* C4H14ClErO9 (space group C2/c, No. 15): r²SCAN+rVV10 elastic stiffness C11 78.5 GPa, elastic stiffness C12 35.1 GPa, elastic stiffness C13 30.3 GPa, elastic stiffness C22 42.4 GPa, elastic stiffness C23 14.2 GPa, elastic stiffness C33 56.9 GPa
* Al3Ir2NiTiHf2 (space group Amm2, No. 38): r2SCAN meta-GGA elastic stiffness C44 83.7 GPa, elastic stiffness C55 115 GPa, elastic stiffness C66 118 GPa
* Al2CuRh (space group Cmme, No. 67): r2SCAN meta-GGA elastic stiffness C44 104 GPa, elastic stiffness C55 62.4 GPa, elastic stiffness C66 117 GPa
* C22H32S4 (space group P-1, No. 2): r²SCAN+rVV10 elastic stiffness C11 18.3 GPa, elastic stiffness C12 4.6 GPa, elastic stiffness C13 18.7 GPa, elastic stiffness C22 21.8 GPa, elastic stiffness C23 4.9 GPa, elastic stiffness C33 28.2 GPa